V2IrO7 (space group No. 65) / r2SCAN+rVV10 / cell volume: 824.8 Å³ / number of atoms in the cell: 40
SnPd2SbBi2 (space group No. 8) / PET-MAD-S 1.6 (machine-learned potential) (remark: doubtful: it relaxed to a cell whose proportions differ from the given one's by over 8%) / cell volume (12 atoms): 308.0 Å³ / volume per atom: 25.66 Å³
Al2Ga2InSb5 (space group No. 160) / PET-MAD-S 1.6 (machine-learned potential) / cell volume (hexagonal axes): 910.5 Å³ / number of formula units Z: 3
Pb4Au (space group No. 68) / DFT-PBE / cell volume (Z = 4): 610.2 Å³
Nb6PbSb (space group Pm-3) / DFT-r2SCAN / cell volume: 150.3 Å³ / number of formula units Z: 1
Zr2ScO5Br (space group No. 31) / r2SCAN+D4 / cell volume (18 atoms): 255.8 Å³
VTa2N3 (space group No. 190) / HSE03+SOC / cell volume: 126.8 Å³ / number of formula units Z: 2
ThBi2O4F2 (space group No. 15) / DFT-r2SCAN / cell volume (36 atoms): 567.7 Å³ / volume per atom: 15.77 Å³
Pt2RhSc (space group No. 123) / MS-B86bl / cell volume: 61.16 Å³ / number of formula units Z: 1
Ga2Pt5Si (space group No. 55) / DFT-PBE / cell volume: 243.8 Å³ / number of formula units Z: 2 / volume per atom: 15.24 Å³
BaSrSb2O6 (space group Cm) / DFT-r2SCAN / cell volume (20 atoms): 295.8 Å³
wurtzite AlAs (space group P63mc) / GFN1-xTB (tight binding) / cell volume: 86.76 Å³ / number of formula units Z: 2
NaSbSCl2 (space group No. 63) / DFT-r2SCAN / cell volume (20 atoms): 630.4 Å³ / volume per atom: 31.52 Å³
LaFeCoP2 (space group I-4m2) / DFT-PBEsol / cell volume: 153.4 Å³ / number of atoms in the cell: 10
Cu4PtNi3 (space group No. 10) / EAM (force field) / cell volume (8 atoms): 92.10 Å³
Zr2In (space group C2/m) / r2SCAN+rVV10 / cell volume (12 atoms): 269.6 Å³ / volume per atom: 22.46 Å³